Computed values

Au2Al2SeS3 (space group C2) by HISS => conventional cell volume 344.0 Å³, number of formula units Z 2, volume per atom 21.50 Å³
La2GaSe (space group R-3m) by HSE06 hybrid DFT => unit-cell volume (hexagonal axes, Z = 3) 357.6 Å³, volume per atom 29.80 Å³
L12 Cu3Al by PET-OMAD-S (machine-learned potential) => unit cell volume 47.82 Å³, number of formula units Z 1
Ti2NiAl3 (space group P3m1) by PET-OMat-S (machine-learned potential) => conventional cell volume (6 atoms) 92.78 Å³, volume per atom 15.46 Å³
Nb3V3B4 (space group Amm2) by r2SCAN meta-GGA => volume of the conventional unit cell 226.0 Å³, number of atoms in the cell 20
Li2BaAsP (space group I4mm) by SCAN0 => unit-cell volume 206.6 Å³, number of formula units Z 2
Pb2Sn2S3Te (space group Cm) by r2SCAN meta-GGA => volume of the unit cell 448.9 Å³, number of formula units Z 2
AuBiAsBr (space group R3m) by PBE+D3(BJ) => unit cell volume (hexagonal axes) 369.0 Å³, number of atoms in the cell 12, volume per atom 30.75 Å³
TiNbMo2 (space group C2/m) by PET-OMat-S (machine-learned potential) => conventional cell volume (8 atoms) 131.6 Å³
Sn2B2O3Te2 (space group P3) by r2SCAN+rVV10 => conventional cell volume (Z = 1) 199.3 Å³, volume per atom 22.15 Å³
Zr6Ni20P13 (space group P-6) by r2SCAN meta-GGA => cell volume V (Z = 1) 482.0 Å³
Zr2Rh3Sn2 (space group R3m) by r2SCAN meta-GGA => unit-cell volume (hexagonal axes) 392.5 Å³, number of formula units Z 3
Pt6SnTe (space group I4mm) by r2SCAN meta-GGA => conventional cell volume 845.3 Å³, number of atoms in the cell 48
MgInAl (space group C2/m) by r2SCAN meta-GGA => volume of the unit cell (Z = 4) 254.9 Å³
zinc-blende GaP (space group F-43m) by WC => cell volume (Z = 4) 164.1 Å³, volume per atom 20.51 Å³
RhSCl (space group R3m) by r2SCAN+rVV10 => unit cell volume (hexagonal axes) 173.2 Å³, number of atoms in the cell 9, volume per atom 19.25 Å³